Formula; Space group; System; Method; Remark; E_surf [J m-2]
orthorhombic InZr3C; Cmcm, #63; (011) surface plane, terminated by Zr over Zr and Zr; r2SCAN meta-GGA; -; 1.70
InAl2B2As5; Cm; (010) surface, 5.6 Å film; r2SCAN+SOC; doubtful: it includes the strain energy of another functional's geometry; 0.76
cubic UB12; Fm-3m, #225; (210) surface plane; r2SCAN+rVV10; -; 3.45
monoclinic AlGa2AsSe3; Cm, #8; (201) surface plane; r2SCAN+rVV10; may be polar; 0.67
Ba16HfZr12Ti3O48; I4mm; (001) surface; r2SCAN meta-GGA; -; 1.16
orthorhombic Ga2Ta2Zr3Si; Cmcm, #63; (110) surface plane; r2SCAN meta-GGA; -; 2.19
hexagonal Ta3HfN4; P-6m2, #187; (11-20) surface plane; r2SCAN meta-GGA; -; 2.80
Sc2TiO5; Cmc21; (100) surface; r2SCAN meta-GGA; -; 0.99
hexagonal Sn3ZnZr5; P63/mcm, #193; (10-10) surface plane; r2SCAN meta-GGA; -; 1.44
monoclinic Bi3ScBa3; P21/c, #14; (001) surface plane, terminated by Ba over Bi; r2SCAN+rVV10; -; 0.51
orthorhombic Mo5B6; Cmmm, #65; (170) surface plane; r2SCAN meta-GGA; -; 2.49
orthorhombic Ga3Zn5Th8Si10; Amm2, #38; (113) surface plane; r2SCAN meta-GGA; -; 1.12
MoOs3; P63/mmc; (10-13) surface; r2SCAN meta-GGA; -; 3.28
orthorhombic AuTh3; Cmcm, #63; (021) surface plane; r2SCAN+rVV10; -; 1.47
cubic TiHfBa2O6; Fm-3m, #225; (110) surface plane; r2SCAN meta-GGA; -; 1.32
monoclinic Th5C4F; C2/m, #12; (001) surface plane; r2SCAN meta-GGA; -; 0.84